DFT results

Formula & Space group & Method & Volume [Å³ per atom] \\
\hline
NbTiVN₃ & No. 107 & PBEsol & 9.5 \\
Zn₂SrN₂ & No. 164 & rVV10 & 14.0 \\
CdLuRbF₆ & No. 74 & r2SCAN & 20.5 \\
LaBaTlCl₆ & No. 174 & r2SCAN+rVV10 & 27.0 \\